TASK predicts that ZrSe₃ (P2₁/m, No. 11) has an excess of the minimum direct energy gap over Eg (DFT, TASK functional) of 0.29 eV. TASK predicts that Be₂PH (Cmcm, No. 63) has an excess of the minimum direct energy gap over Eg (DFT, TASK functional) of 0.00 eV. TASK predicts that KSr2TaO5 (Immm) has an excess of the minimum direct energy gap over Eg (DFT, TASK functional) of 0.05 eV.